Computed values

AlGaBN3 in P21, #4 by r²SCAN → unit cell volume 116.5 Å³, number of formula units Z 2
NpInBa2S6 in P21/c, #14 by r2SCAN+rVV10 → unit cell volume (20 atoms) 520.2 Å³
Sc2S in P63mc, #186 by r²SCAN → unit cell volume 124.7 Å³, number of formula units Z 2, volume per atom 20.78 Å³
Cu3Mg4O7 in R-3m, #166 by GGA-PBE → unit cell volume (hexagonal axes, Z = 3) 403.0 Å³, volume per atom 9.594 Å³
OsB2 in Pnma by HSE06 → unit cell volume 109.0 Å³, number of atoms in the cell 12
4H diamond (carbon) in P63/mmc, #194 by GGA-PBEsol → unit cell volume (8 atoms) 45.82 Å³
Cu3Ta in Pmmn, #59 by r²SCAN → unit cell volume (Z = 2) 104.1 Å³, volume per atom 13.01 Å³
zircon-type lutetium arsenate by r²SCAN → unit cell volume (Z = 4) 301.7 Å³
Sc8ZnMg3Se16 in P2/m, #10 by r2SCAN+rVV10 → unit cell volume 635.3 Å³, number of formula units Z 1
CeThN2 in R-3m by r²SCAN → unit cell volume (hexagonal axes) 205.0 Å³, number of atoms in the cell 12
Al5Ni2Ti in I4/mmm, #139 by r2SCAN+rVV10 → unit cell volume (16 atoms) 217.5 Å³, volume per atom 13.59 Å³
Pb3La5C in P63/mcm, #193 by r²SCAN → unit cell volume (18 atoms) 561.3 Å³, volume per atom 31.19 Å³